Computed values

## Ti$_2$GeO$_6$ in C2
r²SCAN results
unit cell volume (Z = 2): 295.9 Å³
volume per atom: 16.44 Å³

## Cr (chromium) in Im$\bar{3}$m
r²SCAN results
remark: doubtful
unit cell volume (2 atoms): 22.40 Å³

## LuRu$_2$P$_2$ in I4/mmm
r²SCAN results
unit cell volume: 151.2 Å³
number of atoms in the cell: 10

## zinc-blende cobalt mononitride
r2SCAN+rVV10 results
unit cell volume (8 atoms): 76.16 Å³

## face-centered cubic cobalt
CHGNet 0.3.0 (machine-learned potential) results
unit cell volume (4 atoms): 43.04 Å³

## CaZrO2S in P4/mmm
GGA-PBE results
unit cell volume (Z = 1): 88.03 Å³

## SrAg$_3$As$_2$ in C2/m
r²SCAN results
unit cell volume (Z = 4): 516.2 Å³

## PbIr$_4$Te$_3$ in P6$_3$/mmc
r²SCAN results
unit cell volume (Z = 2): 326.4 Å³
volume per atom: 20.40 Å³

## Ti2MnCN2 in P3m1
MACE-MPA-0 (machine-learned potential) results
unit cell volume (6 atoms): 54.95 Å³

## Zn$_4$SSe$_3$ in P3m1
PET-OMAD-S (machine-learned potential) results
unit cell volume: 172.6 Å³
number of atoms in the cell: 8
volume per atom: 21.57 Å³

## Ti5Hg3Ga in P63/mcm
GGA-PBE results
unit cell volume: 327.1 Å³
number of formula units Z: 2

## Cd$_2$SeTe in P$\bar{4}$m2
GGA-PBEsol results
unit cell volume (4 atoms): 124.6 Å³

## CdZnSeTe in R3m
Stillinger-Weber (force field) results
unit cell volume (hexagonal axes): 334.0 Å³
number of formula units Z: 3
volume per atom: 27.84 Å³

## Nb5Rh in P2/m
SevenNet-l3i5 (machine-learned potential) results
unit cell volume: 106.3 Å³
number of atoms in the cell: 6
volume per atom: 17.72 Å³

## ReWS$_3$Se in P3m1
PBE+D3(BJ) results
unit cell volume: 108.1 Å³
number of atoms in the cell: 6
volume per atom: 18.01 Å³

## ScPtNiSn in F$\bar{4}$3m
HSE results
unit cell volume: 262.9 Å³
number of formula units Z: 4
volume per atom: 16.43 Å³

## K$_2$RhO$_2$F in P$\bar{3}$m1
r²SCAN results
unit cell volume (6 atoms): 83.33 Å³
volume per atom: 13.89 Å³

## SrLa$_2$Mg$_3$Pd$_6$Hg$_3$ in F222
r²SCAN results
unit cell volume (60 atoms): 1308 Å³

## Cs$_2$RbAgF$_6$ in Fm$\bar{3}$m
MACE-MPA-0 (machine-learned potential) results
unit cell volume (Z = 4): 882.3 Å³
volume per atom: 22.06 Å³

## Cd$_2$ZnO$_3$ in Cc
DFT-LDA results
unit cell volume (Z = 4): 338.8 Å³

## TlPdAuCl$_6$ in Cm
r2SCAN+rVV10 results
unit cell volume: 507.6 Å³
number of formula units Z: 2

## TiNbC$_2$ in P$\bar{3}$m1
MACE-MPA-0 (machine-learned potential) results
unit cell volume: 45.14 Å³
number of atoms in the cell: 4

## V$_{14}$MoAl in Cmmm
r²SCAN results
unit cell volume: 437.1 Å³
number of atoms in the cell: 32

## PbSb2Te4 in R-3m
DFT-LDA results
unit cell volume (hexagonal axes): 663.1 Å³
number of formula units Z: 3

## Cu$_2$SiO$_3$ in Cmc2$_1$
GGA-PBE results
unit cell volume: 302.6 Å³
number of formula units Z: 4
volume per atom: 12.61 Å³

## BaLa5Al2N2 in P4/mmm
r²SCAN results
unit cell volume (10 atoms): 276.4 Å³

## B3 magnesium oxide
MACE-MPA-0 (machine-learned potential) results
unit cell volume: 97.56 Å³
number of atoms in the cell: 8

## ScBN$_2$ in P3m1
r²SCAN results
unit cell volume: 40.72 Å³
number of formula units Z: 1

## WMo$_3$Se$_4$Te$_4$ in P3m1
rVV10 results
unit cell volume: 286.2 Å³
number of formula units Z: 1

## Ti$_2$AlN in R3m
SevenNet-l3i5 (machine-learned potential) results
unit cell volume (hexagonal axes, Z = 3): 159.4 Å³

## ScIn$_2$AlN$_4$ in Cmmm
r²SCAN results
unit cell volume: 181.8 Å³
number of formula units Z: 2

## TiReFeCo in P4mm
PET-OMat-S (machine-learned potential) results
unit cell volume: 53.23 Å³
number of atoms in the cell: 4
volume per atom: 13.31 Å³